Computed values

Task: estimate the r2SCAN+rVV10 result for BaLa3S4 [P63/mmc].
Answer: barium 5p occupation number per atom 6.0, band center ε_5p − EF of occupied Ba states -14.31 eV, lanthanum 5d occupation number per atom 2.1, lanthanum 4f occupation number per atom 0.2, band center ε_4f − EF of occupied La states -2.61 eV and sulfur 3p occupation number per atom 4.7

Task: estimate the r2SCAN result for La2Ni2In [Pbam].
Answer: lanthanum 5d occupation number per atom 2.3, band center ε_5d − EF of occupied La states -2.12 eV, lanthanum 4f occupation number per atom 0.2, band center ε_4f − EF of occupied La states -1.42 eV, nickel 3d occupation number per atom 8.9 and band center ε_3d − EF of occupied Ni states -1.72 eV

Task: estimate the r2SCAN result for RbC10 [Im-3].
Answer: rubidium 4p occupation number per atom 6.0, band center ε_4p − E_VBM of occupied Rb states -12.58 eV, carbon 2p occupation number per atom 3.0 and band center ε_2p − E_VBM of occupied C states -6.88 eV

Task: estimate the r2SCAN result for Hf2Zn3In3 [Pmmm].
Answer: hafnium 5d occupation number per atom 3.7, band center ε_5d − EF of occupied Hf states -2.15 eV, zinc 3d occupation number per atom 9.9, band center ε_3d − EF of occupied Zn states -7.54 eV, indium 5s occupation number per atom 1.1 and band center ε_5s − EF of occupied In states -6.43 eV

Q: What does r2SCAN give for La4Ru2Cu [Cm]?
A: The lanthanum 5d occupation number per atom is 2.2, the band center ε_5d − EF of occupied La states is -1.79 eV, the lanthanum 4f occupation number per atom is 0.2, the band center ε_4f − EF of occupied La states is -1.56 eV, the ruthenium 4d occupation number per atom is 7.4 and the band center ε_4d − EF of occupied Ru states is -1.81 eV.

Q: What does r2SCAN give for Sc4Ru2PdSn [R-3m]?
A: The tin 5s occupation number per atom is 1.4, the band center ε_5s − EF of occupied Sn states is -8.35 eV, the tin 5p occupation number per atom is 3.2 and the band center ε_5p − EF of occupied Sn states is -3.16 eV.

Task: estimate the r2SCAN result for YNiCu3 [Cmcm].
Answer: yttrium 4d occupation number per atom 2.3, band center ε_4d − EF of occupied Y states -2.75 eV, nickel 3d occupation number per atom 8.9, band center ε_3d − EF of occupied Ni states -1.76 eV, copper 3d occupation number per atom 9.7 and band center ε_3d − EF of occupied Cu states -3.24 eV

Q: What does r2SCAN give for Ti8Ta2Nb [C2/m]?
A: The titanium 3d occupation number per atom is 2.9, the band center ε_3d − EF of occupied Ti states is -1.23 eV, the tantalum 5d occupation number per atom is 4.2, the band center ε_5d − EF of occupied Ta states is -1.51 eV, the niobium 4d occupation number per atom is 4.5 and the band center ε_4d − EF of occupied Nb states is -1.59 eV.

Q: What does r2SCAN give for Zr12TiIn3 [P4/mmm]?
A: The indium 5p occupation number per atom is 2.5 and the band center ε_5p − EF of occupied In states is -2.33 eV.

Q: What does r2SCAN+rVV10 give for Tl3OsCl7 [Cm]?
A: The thallium 6s occupation number per atom is 1.9, the band center ε_6s − E_VBM of occupied Tl states is -4.15 eV, the thallium 6p occupation number per atom is 0.8, the osmium 5d occupation number per atom is 6.1, the band center ε_5d − E_VBM of occupied Os states is -3.60 eV and the chlorine 3p occupation number per atom is 5.3.

Q: What does r2SCAN give for Ca2ZnGa2 [C2/m]?
A: The zinc 3d occupation number per atom is 10, the band center ε_3d − EF of occupied Zn states is -7.32 eV, the gallium 4s occupation number per atom is 1.5, the band center ε_4s − EF of occupied Ga states is -6.05 eV, the gallium 4p occupation number per atom is 3.1 and the band center ε_4p − EF of occupied Ga states is -1.79 eV.

Task: estimate the r2SCAN result for Ba4AgZn3 [Pmm2].
Answer: barium 5p occupation number per atom 6.0, band center ε_5p − EF of occupied Ba states -14.36 eV, silver 4d occupation number per atom 9.9, band center ε_4d − EF of occupied Ag states -4.94 eV, zinc 3d occupation number per atom 10 and band center ε_3d − EF of occupied Zn states -7.22 eV

Q: What does r2SCAN+U+rVV10 give for MnSnOCl2 [Cmcm]?
A: The manganese 3d occupation number per atom is 5.2, the band center ε_3d − E_VBM of occupied Mn states is -3.14 eV, the tin 5s occupation number per atom is 1.7, the band center ε_5s − E_VBM of occupied Sn states is -4.20 eV, the tin 5p occupation number per atom is 1.2 and the band center ε_5p − E_VBM of occupied Sn states is -2.90 eV.

Q: What does r2SCAN give for Nb2CrPt9 [P4/mmm]?
A: The niobium 4d occupation number per atom is 4.0, the band center ε_4d − EF of occupied Nb states is -4.15 eV, the chromium 3d occupation number per atom is 4.9, the band center ε_3d − EF of occupied Cr states is -1.67 eV, the platinum 5d occupation number per atom is 8.9 and the band center ε_5d − EF of occupied Pt states is -3.99 eV.

Task: estimate the r2SCAN result for Hf3Fe2Si3 [Cmcm].
Answer: hafnium 5d occupation number per atom 3.2, band center ε_5d − EF of occupied Hf states -2.54 eV, iron 3d occupation number per atom 6.9, band center ε_3d − EF of occupied Fe states -2.35 eV, silicon 3p occupation number per atom 3.1 and band center ε_3p − EF of occupied Si states -3.72 eV

Q: What does r2SCAN give for Ba3Ru2TaO9 [P63/mmc]?
A: The barium 5p occupation number per atom is 5.9, the band center ε_5p − EF of occupied Ba states is -12.33 eV, the ruthenium 4d occupation number per atom is 6.1, the band center ε_4d − EF of occupied Ru states is -3.35 eV, the tantalum 5d occupation number per atom is 2.4 and the band center ε_5d − EF of occupied Ta states is -5.37 eV.